DFT results

Crystal & Space group & Theory & Remark & Result \\
\hline
Mg5Ga6O14 & Pmma & r2SCAN & - & net magnetic moment per formula unit 0.00 μB \\
dicalcium ferrite & Pbam & r2SCAN+U & - & net moment 0.00 μB per formula unit \\
Mn3Ta2O8 & I41/a & rVV10 & in its own antiferromagnetic order & magnetic moment 0.00 μB per formula unit \\
uranium monoarsenide & Pm-3m & PBEsol & - & net magnetic moment 2.64 μB per formula unit \\
Hg9Te & R3m & r2SCAN+rVV10 & - & net moment per formula unit 0.00 μB \\
ScNiSi & P63mc & r2SCAN & - & magnetic moment per formula unit 0.00 μB \\
CuAl8Si7O28 & P1 & r2SCAN & the magnetic order is undecided & total magnetic moment 3.00 μB per formula unit \\
Zr6NiGa2 & P-62m & r2SCAN & - & net magnetic moment 0.71 μB/formula unit \\
ZrNiAl-type LaPdSn & - & r2SCAN & - & total spin moment per formula unit 0.00 μB \\
CoPtNi5 & R3m & PBEsol & another spin order may be lower & net magnetic moment per formula unit 5.08 μB \\
CrOBr & Pmmn & LDA & - & total magnetic moment 3.0 μB per formula unit \\
IrOs2O6 & P42/mnm & r2SCAN & the magnetic order is undecided & magnetic moment per formula unit 0.00 μB \\
AgBe4Cd3Sn8P16 & I-4 & r2SCAN & - & magnetic moment 0.00 μB/formula unit \\
Sc2OsIr & Fm-3m & r2SCAN & - & magnetic moment 0.00 μB per formula unit \\
spinel ZFO & - & r2SCAN+rVV10 & - & net moment per formula unit 0.00 μB \\
Mn6SiSnC2 & P4/mmm & r2SCAN & another spin order may be lower & magnetic moment per formula unit 15.15 μB \\